La8Ag2Al (C2/m) was studied in r²SCAN, where its real part of the relative permittivity at 633 nm equals -12 and its imaginary permittivity ε″ at 633 nm equals 23. Within r²SCAN, strontium calcium copper oxide (Sr₂CaCu₄O₈) (Cmmm, #65) is found to have a real part of the relative permittivity at 633 nm of 0.27 and an imaginary permittivity ε″ at 633 nm of 5.1. intermetallic Ir₂HfGa (I4/mmm, #139) was studied in r²SCAN, where its real part of the relative permittivity at 633 nm equals 14 and its imaginary permittivity ε″ at 633 nm equals 13. manganese nickel silver nitride (MnNi₂AgN) (P4/mmm, #123) was studied in r²SCAN, where its real part of the relative permittivity at 633 nm equals 0.25 and its imaginary permittivity ε″ at 633 nm equals 21. YZn (Cmcm) was studied in r²SCAN, where its real part of the relative permittivity at 633 nm equals -7.7 and its imaginary permittivity ε″ at 633 nm equals 14. Within r²SCAN+rVV10, AuGeBi (C2, #5) is found to have a real part of the relative permittivity at 633 nm of -2.1 and an imaginary permittivity ε″ at 633 nm of 37. Within r²SCAN, intermetallic ZrPdPtAl (F-43m, #216) is found to have a real part of the relative permittivity at 633 nm of 0.76 and an imaginary permittivity ε″ at 633 nm of 11. Within r²SCAN, calcium palladium indium silicide (Ca₃PdIn₃Si₂) (P-62m, #189) is found to have a real part of the relative permittivity at 633 nm of 6.7 and an imaginary permittivity ε″ at 633 nm of 26. intermetallic Ba₄Rh₂Ag₅ (P2/m, #10) was studied in r²SCAN, where its real part of the relative permittivity at 633 nm equals 0.43 and its imaginary permittivity ε″ at 633 nm equals 14. Within r²SCAN, intermetallic Li₂La₃Pb₄ (C2/m, #12) is found to have a real part of the relative permittivity at 633 nm of 5.5 and an imaginary permittivity ε″ at 633 nm of 19. Within r²SCAN, intermetallic La₂Cu₃Ga (Imm2, #44) is found to have a real part of the relative permittivity at 633 nm of -7.3 and an imaginary permittivity ε″ at 633 nm of 13. barium lanthanum selenide (Ba₄LaSe₅) (I4/mmm, #139) was studied in r²SCAN+rVV10, where its real part of the relative permittivity at 633 nm equals 3.8 and its imaginary permittivity ε″ at 633 nm equals 0.46.